Simulation summary

compound; symmetry; system; method; result
Heusler Co2MnGa; -; Co-site Zn, substitution level 1/16; PBEsol; "unit-cell parameter a 5.658 Å; average bond length at the dopant site (8 nearest neighbors) 2.498 Å; volumetric strain based on volume per atom 1.328 %"
BaAg4Te3; P4/mmm, #123; (1 0 0) slab, half a plane of Ag2Te2 termination above BaAg2Te; r2SCAN+rVV10; "outward displacement of the outermost Ag atoms relative to the slab centre -0.51 Å; outward displacement of the outermost Te atoms relative to the slab centre -0.01 Å"
C16H16BrNO2; P-1; -; r2SCAN+rVV10; "formation energy relative to the convex hull 252 meV/atom; energy of cohesion 4.89 eV atom⁻¹; crystallographic density Dx 1.72 g/cc"
Ga5As3Te3; Pmm2, #25; -; r2SCAN+rVV10; atomic volume 26.1 Å^3/atom